First-principles data

Crystal & Space group & Functional & Curie-Weiss temperature θ$_{CW}$ [K] \\
\hline
Pb$_{2}$Mn$_{2}$CrO$_{9}$ & P$\bar{1}$, triclinic & r²SCAN+U & 55 \\
Tl$_{2}$Mn(H$_{2}$P$_{2}$O$_{7}$)$_{2}$·2H$_{2}$O & P$\bar{1}$, triclinic & r²SCAN+U & -0.28 \\